Computed values

| Compound | Symmetry | Case | experiment | Functional | Remark | Result |
|---|---|---|---|---|---|---|
| NiAs-type NbS | P63/mmc | (10-10) surface, 14.1 Å film | - | hybrid DFT (HSE06) | doubtful: it includes the strain energy of another functional's geometry | surface energy 0.89 J/m2 |
| BaLa₂O₄ | #62 | - | - | DFT (r2SCAN) | - | highest polar longitudinal frequency 549 cm-1 |
| AlHfIr₂Sr | #119 | (100) surface plane, 12.7-Å-thick slab | - | DFT (r2SCAN) | - | work function 3.58 eV |
| K3MnCl6 | P21/c | - | - | r2SCAN+U+rVV10 shifted to the HSE06 gap | - | refractive index at long wavelengths 1.72; electronic permittivity 2.96; refractive index at 589 nm 1.78; birefringence at long wavelengths 0.093; birefringence at 589 nm 0.143; onset of direct absorption at 1 per μm 1.92 eV |
| CaCdPb | #189 | - | - | DFT (r2SCAN) | - | mean Bader basin volume (Ca) 15.9 Å³; mean Bader basin volume (Cd) 27.1 Å³; mean Bader basin volume (Pb) 40.2 Å³ |
| brannerite-type zinc metavanadate | #12 | Va_V, optimal growth conditions for forming the defect | - | r2SCAN with HSE06 band edges | further charges may be stable | formation energy with Fermi level at valence band top (charge +1) 4.38 eV; formation energy with Fermi level at valence band top (charge 0) 5.60 eV; formation energy with Fermi level at valence band top (charge -1) 7.06 eV; formation energy with Fermi level at valence band top (charge -2) 9.91 eV; formation energy with Fermi level at valence band top (charge -4) 14.62 eV; formation energy with Fermi level at valence band top (charge -5) 16.89 eV |
| hafnium germanate (HfGeO₄) | #88 | Va_O, optimal growth conditions for forming the defect | - | r2SCAN with HSE06 band edges | further charges may be stable | formation energy with Fermi level at valence band top (charge +2) -3.97 eV; formation energy with Fermi level at valence band top (charge +1) -0.82 eV; formation energy with Fermi level at valence band top (charge 0) 1.60 eV |
| O₉S₂Ta₂ | #14 | - | - | DFT (r2SCAN) | - | energy above hull 0.0 meV/atom; cohesive energy 5.83 eV/atom; density 5.20 g/cm³; formation energy with spin-orbit coupling -2.177 eV/atom |
| amorphous aluminum yttrium oxide (Al₀.₆₆Y₀.₃₄O₁.₅) | - | - | - | r2SCAN+rVV10 | a learned potential made the glass | density 3.94 g/cm³ |
| Ge2MoO6 | C2/c | (100) surface, ending in half a plane of O over Ge, half a plane of O and O, from the bulk band edges | - | r2SCAN+U | - | surface electron affinity 5.41 eV |
| F₆Fr₂KPd | #139 | - | - | DFT (r2SCAN) | - | mean electron effective mass 40.00 m_e |
| Cr3Mn5 | Cmmm | - | - | DFT (r2SCAN) | - | permittivity at 633 nm (ε1) 3.1; permittivity at 633 nm (ε2) 7.1 |
| C₈H₅NO₂ | #2 | - | - | r2SCAN+rVV10 | - | electron density of states mass 5.6 m_e; effective density of conduction states at 300 K 3.3e+20 per cm³; distance to the next conduction band 0.08 eV; hole mass 3.0 m_e; hole density of states mass 8.4 m_e; effective density of valence states at 300 K 6.1e+20 per cm³ |
| wurtzite gallium(III) phosphide | - | at 2 GPa | GaP (zincblende, F-43m) at ambient pressure: electron mass 0.35 m_e (X minimum) | DFT (r2SCAN) | doubtful | mean electron effective mass 0.32 m_e |
| GaW | #57 | - | - | DFT (r2SCAN) | - | formation energy 0.03 eV/atom |
| Ti6O | P-31m | at 600 K | - | DFT (r2SCAN) | metallic, and in good metals electrons carry most of the heat; by r2SCAN, their part is 11 W/(m K) at 300 K; the lattice part leaves out scattering by electrons, so may be too high | lattice thermal conductivity (a) 6.8 W/(m K); lattice thermal conductivity (b) 6.8 W/(m K); lattice thermal conductivity (c) 8.6 W/(m K) |
| PZr₃ | #86 | without spin polarization | - | DFT (r2SCAN) | - | density 6.41 g/cm³; cohesive energy 6.06 eV/atom; states at Fermi level 0.717 per eV per atom |
| Ge₂PtSiSr | #107 | - | - | DFT (r2SCAN) | - | quadrupole coupling size (Ge) 47.6 MHz; highest NQR line (Ge) 7.73 MHz; field gradient Vzz (Si) -3.59 ×10²¹ V/m²; field gradient's asymmetry (Si) 0.00 |
| FeSiTa | #62 | - | - | DFT (r2SCAN) | - | states at the Fermi level 0.57 per eV per atom |
| C₁₂H₈CuN₄O₂ | #4 | - | - | r2SCAN+rVV10 | - | hole mass (along b) 5.1 m_e; hole mass (along a) 23 m_e |
| LiRbS₂Zn | #15 | - | - | hybrid DFT (HSE06) | - | calculated smallest direct gap 3.826 eV |
| Hg₄S₃Se | #31 | - | - | r2SCAN + spin-orbit coupling | The undoped crystal's own electrons and holes change the coefficient by 10 μV/K or more up to 10¹⁹ per cm³ at 300 K, up to 10²⁰ at 600 K and up to 10²⁰ at 900 K, and the second set's often at heavier doping and lower temperature too. Those values, of which some even have their sign reversed, hang on the overlap, and on giving electrons and holes the same relaxation time. r2SCAN can close a real gap | undoped Seebeck coefficient (300 K) -58 μV/K; undoped Seebeck coefficient (600 K) -59 μV/K; undoped Seebeck coefficient (900 K) -58 μV/K |
| RbLiLu2O4 | Cmcm | - | - | r2SCAN shifted to the HSE06 gap | - | onset of direct absorption at 1 per μm 5.69 eV; calculated onset above band gap 0.41 eV; onset of direct absorption at 10 per μm 6.11 eV; direct absorption at 589 nm 0.00 per μm; efficiency of an ideal solar cell 0.5 μm thick by direct absorption 0.0 % |
| C₁₀H₁₀Cu₃N₄O₁₂ | #14 | - | - | hybrid DFT (HSE06) | - | calculated least direct gap 3.62 eV |